DFT results

## VFeP (space group Pnma), (112) surface
r2SCAN meta-GGA results
work function φ: 4.48 eV

## BiAlSr (space group Pnma, #62)
r2SCAN+rVV10 results
mean Bader effective charge QB of Sr: 1.39 e
mean Bader effective charge QB of Al: 0.30 e
mean Bader effective charge QB of Bi: -1.69 e